BaLaSb [I4/mmm] by PBEsol (remark: doubtful: it relaxed to a cell whose proportions differ from the given one's by over 8%) -> volume of the conventional unit cell (12 atoms) 438.1 Å³